First-principles data

1. CsNa2H2F (Immm), neutral F vacancy defect, 30-atom supercell, referenced to the pure elements: r2SCAN formation energy 6.3 eV
2. cubic TiRu(100)/cubic TiC(100) stack, coincidence cell 2: r2SCAN+rVV10 work per unit area to separate the interface into two free surfaces 3.38 J/m2, closest atomic contact across the interface 2.25 angstrom, contact potential difference Φ(film) − Φ(substrate) -0.483 eV